CsTlPb (space group Cm, No. 8) / DFT (r2SCAN) / phonon free energy at 50 K: 5 meV/atom / phonon free energy at 100 K: -10 meV/atom / phonon free energy at 200 K: -58 meV/atom / phonon free energy at 298 K: -117 meV/atom / phonon free energy at 600 K: -345 meV/atom / phonon free energy at 1000 K: -707 meV/atom
wurtz-kesterite Li2ZnSnS4 / DFT (r2SCAN) / phonon free energy at 50 K: 44 meV/atom / phonon free energy at 100 K: 41 meV/atom / phonon free energy at 200 K: 27 meV/atom / phonon free energy at 298 K: 3 meV/atom / phonon free energy at 600 K: -111 meV/atom / phonon free energy at 1000 K: -320 meV/atom
MgAl2Te2Se2 (space group P1, No. 1) / r2SCAN+rVV10 / phonon free energy at 50 K: 34 meV/atom / phonon free energy at 100 K: 29 meV/atom / phonon free energy at 200 K: 9 meV/atom / phonon free energy at 298 K: -22 meV/atom / phonon free energy at 600 K: -158 meV/atom / phonon free energy at 1000 K: -397 meV/atom
CaGe(BO3)2 (space group R-3) / DFT (r2SCAN) / phonon free energy at 50 K: 103 meV/atom / phonon free energy at 100 K: 102 meV/atom / phonon free energy at 200 K: 97 meV/atom / phonon free energy at 298 K: 86 meV/atom / phonon free energy at 600 K: 24 meV/atom / phonon free energy at 1000 K: -108 meV/atom
rhombohedral YOCl / r2SCAN+rVV10 / phonon free energy at 50 K: 49 meV/atom / phonon free energy at 100 K: 48 meV/atom / phonon free energy at 200 K: 36 meV/atom / phonon free energy at 298 K: 15 meV/atom / phonon free energy at 600 K: -88 meV/atom / phonon free energy at 1000 K: -282 meV/atom
LaAu2O4 (space group C2/c) / DFT (r2SCAN) / phonon free energy at 50 K: 52 meV/atom / phonon free energy at 100 K: 49 meV/atom / phonon free energy at 200 K: 35 meV/atom / phonon free energy at 298 K: 13 meV/atom / phonon free energy at 600 K: -94 meV/atom / phonon free energy at 1000 K: -294 meV/atom
La3CoO6 (space group Cmc21) / r2SCAN+U / phonon free energy at 50 K: 52 meV/atom / phonon free energy at 100 K: 50 meV/atom / phonon free energy at 200 K: 37 meV/atom / phonon free energy at 298 K: 17 meV/atom / phonon free energy at 600 K: -86 meV/atom / phonon free energy at 1000 K: -280 meV/atom
Cs2Mn3S4 (space group Ibam, No. 72) / r2SCAN+rVV10 / phonon free energy at 50 K: 31 meV/atom / phonon free energy at 100 K: 26 meV/atom / phonon free energy at 200 K: 5 meV/atom / phonon free energy at 298 K: -27 meV/atom / phonon free energy at 600 K: -167 meV/atom / phonon free energy at 1000 K: -412 meV/atom
Sr4Mn3O8Cl2 (space group I4/mmm) / r2SCAN+U+rVV10 / phonon free energy at 50 K: 54 meV/atom / phonon free energy at 100 K: 52 meV/atom / phonon free energy at 200 K: 41 meV/atom / phonon free energy at 298 K: 22 meV/atom / phonon free energy at 600 K: -77 meV/atom / phonon free energy at 1000 K: -265 meV/atom
Li2UMo2O10 (space group P-1, No. 2) / DFT (r2SCAN) / phonon free energy at 50 K: 68 meV/atom / phonon free energy at 100 K: 66 meV/atom / phonon free energy at 200 K: 54 meV/atom / phonon free energy at 298 K: 34 meV/atom / phonon free energy at 600 K: -61 meV/atom / phonon free energy at 1000 K: -243 meV/atom
anhydrite III (CaSO4) (space group P6_422, No. 181) / DFT (r2SCAN) / phonon free energy at 50 K: 91 meV/atom / phonon free energy at 100 K: 89 meV/atom / phonon free energy at 200 K: 80 meV/atom / phonon free energy at 298 K: 64 meV/atom / phonon free energy at 600 K: -15 meV/atom / phonon free energy at 1000 K: -171 meV/atom
SrCaAl2Si2N6 (space group P1, No. 1) / DFT (r2SCAN) / phonon free energy at 50 K: 90 meV/atom / phonon free energy at 100 K: 89 meV/atom / phonon free energy at 200 K: 83 meV/atom / phonon free energy at 298 K: 72 meV/atom / phonon free energy at 600 K: 5 meV/atom / phonon free energy at 1000 K: -135 meV/atom
La3YFe4O12 (space group Pm) / r2SCAN+U / phonon free energy at 50 K: 58 meV/atom / phonon free energy at 100 K: 56 meV/atom / phonon free energy at 200 K: 46 meV/atom / phonon free energy at 298 K: 29 meV/atom / phonon free energy at 600 K: -64 meV/atom / phonon free energy at 1000 K: -244 meV/atom
ZnAlCrO4 (space group Imma, No. 74) / r2SCAN+U / phonon free energy at 50 K: 80 meV/atom / phonon free energy at 100 K: 79 meV/atom / phonon free energy at 200 K: 74 meV/atom / phonon free energy at 298 K: 62 meV/atom / phonon free energy at 600 K: -6 meV/atom / phonon free energy at 1000 K: -150 meV/atom
Cs2Pb2O3 (space group I2_13, No. 199) / r2SCAN+rVV10 / phonon free energy at 50 K: 31 meV/atom / phonon free energy at 100 K: 25 meV/atom / phonon free energy at 200 K: 0.0 meV/atom / phonon free energy at 298 K: -36 meV/atom / phonon free energy at 600 K: -186 meV/atom / phonon free energy at 1000 K: -445 meV/atom
IOF3 (space group P2_12_12_1, No. 19) / r2SCAN+rVV10 / phonon free energy at 50 K: 54 meV/atom / phonon free energy at 100 K: 51 meV/atom / phonon free energy at 200 K: 36 meV/atom / phonon free energy at 298 K: 12 meV/atom / phonon free energy at 600 K: -98 meV/atom / phonon free energy at 1000 K: -301 meV/atom